Calculated properties

orthorhombic Ge1 P4 Rb4 Se12 (space group Pca2$_{1}$)
functional: B3LYP
remark: it relaxed far from the starting structure
unit cell volume: 3079 Å³
number of formula units Z: 4

orthorhombic Ni2 O4 Pt1 (space group Imma)
functional: r2SCAN+U
unit cell volume: 307.2 Å³
number of formula units Z: 4

KNaMnSi4O10 (space group P-1)
functional: r2SCAN+U
conventional cell volume (Z = 2): 474.3 Å³

monoclinic As1 Ba1 O8 P1 Se1 (space group Cm)
functional: SevenNet-0 (machine-learned potential)
cell volume: 384.4 Å³
number of formula units Z: 2

ThNH (space group R-3m)
functional: r2SCANh
unit cell volume (hexagonal axes): 273.6 Å³
number of formula units Z: 6

orthorhombic Al3 As4 In1 (space group Pmm2)
functional: LDA
volume of the unit cell: 188.9 Å³
number of formula units Z: 1
volume per atom: 23.61 Å³

orthorhombic Cu5 Pd1 V2 (space group C222)
functional: MACE-MPA-0 (machine-learned potential)
remark: not the ground state
volume of the unit cell: 209.2 Å³
number of formula units Z: 2

Ba4AgPd2O6Br2 (space group I4/mmm)
functional: r2SCAN+rVV10
unit cell volume (30 atoms): 561.6 Å³
volume per atom: 18.72 Å³

Ge11Si3 (space group Cm)
functional: r²SCAN
cell volume V (28 atoms): 620.5 Å³
volume per atom: 22.16 Å³

trigonal Al3 As1 Sb2 (space group P3m1)
functional: LAK
unit-cell volume: 169.8 Å³
number of formula units Z: 1
volume per atom: 28.30 Å³

trigonal Cu1 Se1 (space group P$\bar{3}$m1)
functional: r²SCAN
volume of the unit cell (Z = 4): 157.6 Å³

tetragonal Nb1 Ni1 Ti1 (space group I4mm)
functional: r2SCAN+rVV10
conventional cell volume: 89.83 Å³
number of atoms in the cell: 6
volume per atom: 14.97 Å³

LuHfTaN4 (space group Pnma)
functional: r²SCAN
volume of the conventional unit cell: 328.2 Å³
number of atoms in the cell: 28
volume per atom: 11.72 Å³

monoclinic Ba3 P4 Zn2 (space group C2/m)
functional: GAM
cell volume: 493.6 Å³
number of atoms in the cell: 18

Au3In2 (space group P-3m1)
functional: r²SCAN
unit cell volume (Z = 1): 106.0 Å³

tetragonal B3 In2 N5 (space group I$\bar{4}$m2)
functional: GGA-PBEsol
unit cell volume: 180.0 Å³
number of atoms in the cell: 20
volume per atom: 9.001 Å³